DFT results

According to DFT (PBEsol), tau-AlMn (remark: other calculations of this phase find no net moment) has a total magnetic moment of 2.25 μB per formula unit.
At the r2SCAN meta-GGA level, LuNi₂Zr₃ in Cmmm, orthorhombic shows a total magnetic moment of 0.44 μB per formula unit.
At the r2SCAN meta-GGA level, Au₃GaLi in P2₁3, cubic shows a total magnetic moment of 0.00 μB per formula unit.
According to r2SCAN+rVV10, NbC10F5 in Cmmm has a total magnetic moment of 0.00 μB per formula unit.
According to r2SCAN+rVV10, AsBr₄Cs in C2/m, monoclinic has a total magnetic moment of 0.00 μB per formula unit.
At the r2SCAN meta-GGA level, double perovskite Ca₃O₆W shows a total magnetic moment of 0.00 μB per formula unit.
According to HSE06+D3, Bi15Po2O16Cl15 in Cm has a total magnetic moment of 0.00 μB per formula unit.
According to r2SCAN meta-GGA, F₆LiNaNp in P3̄1c, trigonal has a total magnetic moment of 0.00 μB per formula unit.
According to r2SCAN+rVV10, CoH₁₂O₁₂Tl₃ in R3̄, rhombohedral has a total magnetic moment of 0.00 μB per formula unit.
At the r2SCAN meta-GGA level, CsNaO₅Si₂ in Pna2₁, orthorhombic shows a total magnetic moment of 0.00 μB per formula unit.
According to r2SCAN+rVV10, BaHg₃Se₄ in I222, orthorhombic has a total magnetic moment of 0.00 μB per formula unit.
According to r2SCAN+U, CuFeMgO₃ in P2₁/m, monoclinic has a total magnetic moment of 0.00 μB per formula unit.
According to r2SCAN meta-GGA, BNb₆Ta₂ in Cmcm, orthorhombic has a total magnetic moment of 0.00 μB per formula unit.
According to TPSS, FeNiPt₂ in P4/mmm, tetragonal has a total magnetic moment of 4.93 μB per formula unit.
At the DFT (PBEsol) level, Ba4ScSnSb2O12 in R-3m shows a total magnetic moment of 0.00 μB per formula unit.
According to r2SCAN meta-GGA, WMn2B4 in Immm has a total magnetic moment of 4.2 μB per formula unit.
At the r2SCAN meta-GGA level, KMoO₆V in Cc, monoclinic shows a total magnetic moment of 0.00 μB per formula unit.
According to r2SCAN+U, CMnNa₂O₇S in P2₁/m, monoclinic has a total magnetic moment of 0.00 μB per formula unit.
At the r2SCAN meta-GGA level, CaNaPd₂Si in C2, monoclinic shows a total magnetic moment of 0.00 μB per formula unit.
According to r2SCAN meta-GGA, Li2CeN2 in P-3m1 has a total magnetic moment of 0.00 μB per formula unit.
At the r2SCAN meta-GGA level, Mg₂₃Y₆ in Fm3̄m, cubic shows a total magnetic moment of 0.00 μB per formula unit.
At the rVV10 level, NiPt5Zn4 in P4/mmm (remark: another spin order may be lower) shows a total magnetic moment of 1.07 μB per formula unit.
According to HSE06+D3, CdMg₄Te₅ in I4̄m2, tetragonal has a total magnetic moment of 0.00 μB per formula unit.
At the r2SCAN meta-GGA level, HoYRu2B4 in Pmn21 (remark: 4f moments left out) shows a total magnetic moment of 0.00 μB per formula unit.
According to r2SCAN meta-GGA, Ir₃Li₃Os₅Si₈Ti₃W₅ in Amm2, orthorhombic has a total magnetic moment of 0.00 μB per formula unit.
According to vdW-DF3-opt2, Ca₄S₃ in R3̄m, rhombohedral has a total magnetic moment of 0.00 μB per formula unit.
According to r2SCAN meta-GGA, O₉Os₃Y in P2₁/m, monoclinic has a total magnetic moment of 0.00 μB per formula unit.
At the DFT (PBEsol) level, MnPt₄Zn₃ in Pmmm, orthorhombic (remark: another spin order may be lower) shows a total magnetic moment of 4.42 μB per formula unit.
According to rev-vdW-DF2, Cl₆IrLi₂ in R3̄, rhombohedral has a total magnetic moment of 0.90 μB per formula unit.
According to r2SCAN meta-GGA, Hf₂Si₂Zr in P4/mbm, tetragonal has a total magnetic moment of 0.00 μB per formula unit.
According to r2SCAN+U, MnS in P6₃/mmc, hexagonal has a total magnetic moment of 0.00 μB per formula unit.
According to r2SCAN meta-GGA, ScTiAg4 in P4/mmm has a total magnetic moment of 0.00 μB per formula unit.